claudetite II (As$_{2}$O$_{3}$), p-type carriers by HSE06 with spin–orbit coupling -> Seebeck coefficient at 600 K (doping 1e+18 per cm³) 642 μV/K, Seebeck coefficient at 600 K (doping 1e+19 per cm³) 444 μV/K, Seebeck coefficient at 600 K (doping 1e+20 per cm³) 251 μV/K, Seebeck coefficient at 600 K (doping 1e+21 per cm³) 88 μV/K
perrierite-type Sr$_{4}$Ti$_{5}$Si$_{4}$O$_{22}$ (space group #12), p-type carriers by r²SCAN with spin–orbit coupling (remark: The holes are so heavy that they may hop rather than move in bands, which the calculation assumes) -> Seebeck coefficient at 600 K (doping 1e+18 per cm³) 729 μV/K, Seebeck coefficient at 600 K (doping 1e+19 per cm³) 530 μV/K, Seebeck coefficient at 600 K (doping 1e+20 per cm³) 332 μV/K, Seebeck coefficient at 600 K (doping 1e+21 per cm³) 129 μV/K